r2SCAN+D3(BJ) predicts that Sn$_3$ZnO$_4$ in Amm2 has a conventional cell volume of 274.5 Å³ and a number of formula units Z of 2. PET-OMat-S (machine-learned potential) gives MnSe in P63/mmc (remark: not the ground state) a volume of the unit cell (Z = 2) of 76.43 Å³ and a volume per atom of 19.11 Å³. optB88-vdW predicts that Cs$_2$CaS$_2$ in Ibam has a unit cell volume of 755.2 Å³ and a number of atoms in the cell of 20. DFT-LDA gives Al$_2$Si in P$\bar{3}$m1 a unit cell volume of 53.85 Å³, a number of atoms in the cell of 3 and a volume per atom of 17.95 Å³.